Calculations on NiZn5 (Amm2) with r2SCAN meta-GGA yield a density of electronic states at εF of 0.32 per eV per atom.
With r2SCAN meta-GGA, we obtain for Mg4Rh2Ag (R-3m) a density of electronic states at εF of 0.33 per eV per atom.
With r2SCAN meta-GGA, we obtain for YPd4ZnAl2 (R-3m) a density of electronic states at εF of 0.41 per eV per atom.
Calculations on Y2Ga3Si (Pmm2) with r2SCAN meta-GGA yield a density of electronic states at εF of 0.30 per eV per atom.